Task: estimate the HSE result for oxygen-site carbon adjacent to indium-site germanium in cubic indium oxide (remark: the host may rearrange around C_O–Ge_In(+5); C_O–Ge_In(+5) may not be converged).
Answer: metastable trap level Et − Ev (+6/+5) 0.50 eV, metastable trap depth Ec − Et (+6/+5) 2.10 eV, metastable trap level Et − Ev (+5/+4) 1.81 eV and metastable trap depth Ec − Et (+5/+4) 0.80 eV